Calculated properties

Calculations on PaPtGe (P-6m2) with r²SCAN yield a magnetic moment of 0.00 μB/formula unit.

Calculations on palladium(II) selenate (C2/c, No. 15) with r²SCAN yield a magnetic moment of 0.00 μB/formula unit.

Calculations on Bi2NiO6 (P-31m) with r²SCAN+U yield a magnetic moment of 0.00 μB/formula unit.

With r²SCAN+rVV10, we obtain for K$_4$GeSe$_4$ (P$\bar{4}$2$_1$c, No. 114) a magnetic moment of 0.00 μB/formula unit.

With r²SCAN, we obtain for Mn$_2$Pt$_3$Zn (P4/mmm, No. 123) a magnetic moment of 0.00 μB/formula unit.

Calculations on Na$_2$MgF$_4$ (Pbam, No. 55) with r²SCAN yield a magnetic moment of 0.00 μB/formula unit.

With LDA, we obtain for MoTiS$_2$Te$_2$ (P$\bar{6}$m2, No. 187) a magnetic moment of 0.14 μB/formula unit.

With SOGGA, we obtain for CrMnSe$_4$ (C2/m, No. 12) a magnetic moment of 5.19 μB/formula unit.